First-principles data

YMg2MnH8 in P-3m1 by r2SCAN → mean Y Bader volume 14.8 Å3, mean Mg Bader volume 5.3 Å3, mean Mn Bader volume 11.5 Å3, mean H Bader volume 8.1 Å3
triclinic Mn3Se4 in P-1 by r2SCAN → mean Mn Bader volume 11.9 Å3, mean Se Bader volume 28.2 Å3
Cs2CdSnF6 in P4/mmm by r2SCAN → mean Cs Bader volume 33.9 Å3, mean Cd Bader volume 14.4 Å3, mean Sn Bader volume 18.2 Å3, mean F Bader volume 15.9 Å3
ZrRhAl in Pnma by r2SCAN → mean Zr Bader volume 14.4 Å3, mean Rh Bader volume 28.3 Å3, mean Al Bader volume 8.8 Å3
S2O6I2F2 in P212121 by r2SCAN+rVV10 → mean S Bader volume 3.8 Å3, mean I Bader volume 35.5 Å3, mean O Bader volume 16.8 Å3, mean F Bader volume 15.9 Å3
monoclinic Sr8Ru3N8 in C2/m by r2SCAN → mean Sr Bader volume 18.8 Å3, mean Ru Bader volume 25.7 Å3, mean N Bader volume 17.6 Å3
monoclinic InPoI in P21/c by r2SCAN+rVV10 → mean In Bader volume 24.8 Å3, mean Po Bader volume 43.9 Å3, mean I Bader volume 51.4 Å3
monoclinic Tl3Mn2PuSe6 in C2/m by r2SCAN+rVV10 → mean Tl Bader volume 28.9 Å3, mean Mn Bader volume 12.1 Å3, mean Pu Bader volume 20.1 Å3, mean Se Bader volume 29.3 Å3
rhombohedral MgSn3Se4 in R-3m by r2SCAN+rVV10 → mean Mg Bader volume 6.7 Å3, mean Sn Bader volume 23.2 Å3, mean Se Bader volume 31.8 Å3
orthorhombic La3CoGe2 in Pnma by r2SCAN → mean La Bader volume 25.4 Å3, mean Co Bader volume 18.8 Å3, mean Ge Bader volume 31.1 Å3
SrGa2Sb2 in R-3m by r2SCAN+rVV10 → mean Sr Bader volume 20.8 Å3, mean Ga Bader volume 21.3 Å3, mean Sb Bader volume 41.0 Å3
rhombohedral Ba6Rh2PdAu in R3 by r2SCAN → mean Ba Bader volume 35.1 Å3, mean Rh Bader volume 43.5 Å3, mean Pd Bader volume 44.1 Å3, mean Au Bader volume 47.3 Å3
monoclinic BiMgF5 in P21/c by r2SCAN → mean Bi Bader volume 18.8 Å3, mean Mg Bader volume 4.5 Å3, mean F Bader volume 14.8 Å3
monoclinic Ba3O2Br in P21/m by r2SCAN+rVV10 → mean Ba Bader volume 38.0 Å3, mean O Bader volume 21.1 Å3, mean Br Bader volume 43.6 Å3
monoclinic Sb2O2S in P21/m by r2SCAN+rVV10 → mean Sb Bader volume 23.4 Å3, mean O Bader volume 14.6 Å3, mean S Bader volume 29.4 Å3
tetragonal Mn2NiCuN in P4/mmm by r2SCAN → mean Mn Bader volume 10.8 Å3, mean Ni Bader volume 11.7 Å3, mean Cu Bader volume 15.0 Å3, mean N Bader volume 8.7 Å3
orthorhombic La4Au3Ga in Pmm2 by r2SCAN → mean La Bader volume 24.5 Å3, mean Au Bader volume 32.1 Å3, mean Ga Bader volume 28.7 Å3
MgMnInO4 in P4122 by r2SCAN+U → mean Mg Bader volume 4.6 Å3, mean Mn Bader volume 7.9 Å3, mean In Bader volume 14.3 Å3, mean O Bader volume 13.5 Å3
orthorhombic CuPtAsS2 in Cmc21 by r2SCAN → mean Cu Bader volume 13.0 Å3, mean Pt Bader volume 18.0 Å3, mean As Bader volume 16.1 Å3, mean S Bader volume 20.2 Å3
C4H7N3O4S in P21/c by r2SCAN+rVV10 → mean C Bader volume 8.6 Å3, mean H Bader volume 3.6 Å3, mean O Bader volume 16.6 Å3, mean N Bader volume 14.4 Å3, mean S Bader volume 3.6 Å3
tetragonal ScPt9Ga2 in P4/mmm by r2SCAN → mean Sc Bader volume 9.0 Å3, mean Pt Bader volume 17.0 Å3, mean Ga Bader volume 10.4 Å3
monoclinic Cs2U3TaO12 in C2/m by r2SCAN+U → mean Cs Bader volume 40.7 Å3, mean U Bader volume 14.7 Å3, mean Ta Bader volume 9.0 Å3, mean O Bader volume 16.5 Å3
monoclinic PdPt2In2 in C2/c by r2SCAN → mean Pd Bader volume 16.9 Å3, mean Pt Bader volume 19.7 Å3, mean In Bader volume 14.8 Å3
tetragonal CaMg30NbO32 in P4/mmm by r2SCAN → mean Ca Bader volume 9.6 Å3, mean Mg Bader volume 4.5 Å3, mean Nb Bader volume 13.5 Å3, mean O Bader volume 14.2 Å3
orthorhombic SrAg5Se4 in Immm by r2SCAN → mean Ag Bader volume 22.1 Å3, mean Sr Bader volume 18.7 Å3, mean Se Bader volume 28.1 Å3
orthorhombic niobium oxide phosphate in Pna21 by r2SCAN → mean Nb Bader volume 8.9 Å3, mean P Bader volume 2.8 Å3, mean O Bader volume 16.5 Å3
Ca5Mg2Zn2Ga in P4/mbm by r2SCAN → mean Ca Bader volume 16.9 Å3, mean Mg Bader volume 36.2 Å3, mean Zn Bader volume 40.9 Å3, mean Ga Bader volume 44.8 Å3
hexagonal LuPdAl in P-62m by r2SCAN → mean Lu Bader volume 14.9 Å3, mean Pd Bader volume 28.5 Å3, mean Al Bader volume 13.3 Å3